* MgMnP2O7 [P-1]: r2SCAN+U logarithmic derivative of the magnetic moment with respect to volume -0.01
* MoCrIr2 intermetallic [Pmm2]: DFT (r2SCAN) logarithmic derivative of the magnetic moment with respect to volume 1.70, bulk modulus B 280 GPa